First-principles data

chalcopyrite-type ZGP
functional: r²SCAN + SOC
undoped Seebeck coefficient (a, 900 K): 57 μV/K
undoped Seebeck coefficient (c, 900 K): -52 μV/K

Ag3AsO4 in C2/c
functional: HSE06 + SOC
undoped Seebeck coefficient (best conducting, 900 K): -564 μV/K
undoped Seebeck coefficient (second, 900 K): -552 μV/K
undoped Seebeck coefficient (third, 900 K): -554 μV/K

L12 yttrium trialuminide
functional: r²SCAN + SOC
remark: The undoped crystal's own electrons and holes change the coefficient by 10 μV/K or more up to 10²¹ per cm³ at 300 K, up to 10²¹ at 600 K and up to 10²¹ at 900 K, and the second set's often at heavier doping and lower temperature too. Those values, of which some even have their sign reversed, hang on the overlap, and on giving electrons and holes the same relaxation time. r2SCAN can close a real gap. HSE06 gives these bands no gap
undoped Seebeck coefficient (300 K): 0 μV/K
undoped Seebeck coefficient (600 K): 0 μV/K
undoped Seebeck coefficient (900 K): -1 μV/K

skutterudite cobalt triphosphide
functional: r²SCAN + SOC
remark: The undoped crystal's own electrons and holes change the coefficient by 10 μV/K or more up to 10¹⁹ per cm³ at 300 K, up to 10¹⁹ at 600 K and up to 10²⁰ at 900 K, and the second set's often at heavier doping and lower temperature too. Those values hang on the overlap, and on giving electrons and holes the same relaxation time. r2SCAN can close a real gap. HSE06 gives these bands a gap of 0.17 eV
undoped Seebeck coefficient (300 K): -3 μV/K
undoped Seebeck coefficient (600 K): 8 μV/K
undoped Seebeck coefficient (900 K): 11 μV/K